With SevenNet-0 (machine-learned potential), we obtain for the (100) face of tetragonal Pt<sub>8</sub>Ni [I4/mmm, tetragonal] (slab thickness = 12.3 Å) a surface energy of 1.81 J/m2.